With DFT (PBEsol), we obtain for NbP (I41md) a unit cell volume (8 atoms) of 124.4 Å³ and a volume per atom of 15.54 Å³.
Calculations on orthorhombic VB (vanadium monoboride) (Pnma, no. 62) with DFT (r2SCAN) yield a unit cell volume of 71.96 Å³, a number of atoms in the cell of 8 and a volume per atom of 8.995 Å³.
Calculations on tetragonal ZnBeSe2 (P41212, no. 92) with r2SCAN+rVV10 yield a unit cell volume of 327.4 Å³ and a number of formula units Z of 4.
Calculations on orthorhombic V3Mn3Ge2 (Pmm2, no. 25) with DFT (r2SCAN) yield a unit cell volume of 96.43 Å³, a number of atoms in the cell of 8 and a volume per atom of 12.05 Å³.
Calculations on BaSr2Mg2 (P4/mbm) with DFT (r2SCAN) yield a unit cell volume (10 atoms) of 411.7 Å³.
Calculations on tetragonal Ru2CoNiAl4 (P4/mmm, no. 123) with DFT (r2SCAN) yield a unit cell volume (8 atoms) of 99.76 Å³.
With DFT (PBEsol), we obtain for tetragonal CaCo2As2 (I4/mmm, no. 139) a unit cell volume of 157.7 Å³ and a number of formula units Z of 2.
Calculations on orthorhombic Ca2BiSb2 (Immm, no. 71) with optB86b-vdW yield a unit cell volume of 300.1 Å³, a number of formula units Z of 2 and a volume per atom of 30.01 Å³.
Calculations on tetragonal Co3Si (I4/mcm, no. 140) with DFT (PBEsol) yield a unit cell volume of 164.4 Å³ and a number of formula units Z of 4.
Calculations on CuTa2O6 (P42/mnm) with PET-OMat-S (machine-learned potential) yield a unit cell volume of 212.3 Å³ and a number of atoms in the cell of 18.
With hybrid DFT (HSE06), we obtain for monoclinic SnGe2Pb2 (Cm, no. 8) a unit cell volume of 642.5 Å³, a number of formula units Z of 4 and a volume per atom of 32.12 Å³.
With DFT (PBE), we obtain for monoclinic Cd3In2SiO8 (Cm, no. 8) a unit cell volume (Z = 2) of 384.9 Å³ and a volume per atom of 13.75 Å³.